Calculated properties

With DFT-r2SCAN, we obtain for rhombohedral Sc<sub>4</sub>Pd<sub>2</sub>Al (R-3m) an E<sub>form</sub> of -0.60 eV atom⁻¹.

With HSE03, we obtain for cubic Ca<sub>3</sub>AlO (Pm-3m) (ε_[110] = -0.5%, uniaxial) a lowest ω<sub>opt</sub>(Γ) (< 0 if imaginary) of 151.7 1/cm.

With HSE06 with spin–orbit coupling, we obtain for mobile holes (h⁺) in kyanite (Al<sub>2</sub>SiO<sub>5</sub>) a thermoelectric power (TEP) at 300 K with doping of 1e+18 per cubic centimetre of 676 μV K⁻¹, a thermoelectric power (TEP) at 300 K with doping of 1e+19 per cubic centimetre of 478 μV K⁻¹, a thermoelectric power (TEP) at 300 K with doping of 1e+20 per cubic centimetre of 282 μV K⁻¹ and a thermoelectric power (TEP) at 300 K with doping of 1e+21 per cubic centimetre of 104 μV K⁻¹.

With r2SCAN shifted to the HSE06 gap, we obtain for cubic HfOSe (P2<sub>1</sub>3) a long-wavelength refractive index of 2.66, an electronic dielectric constant of 7.10, an index of refraction n for 589 nm light of 2.80, an Abbe number V<sub>d</sub> of 17, a direct-transition absorption onset at α = 1 × 10⁴ cm⁻¹ of 4.16 eV and a theoretical onset–gap separation (E<sub>onset</sub> − E<sub>gap</sub>) of 0.75 eV.